Simulation summary

CrTi2MoN4 in P3m1, (11-20) surface, 5.6 Å film
functional: DFT-PBEsol
surface energy: 2.45 J/m²

Pd$_{4}$Ag$_{2}$ZnGa in P4/mmm
functional: r²SCAN+SOC
energy of formation: -0.43 eV per atom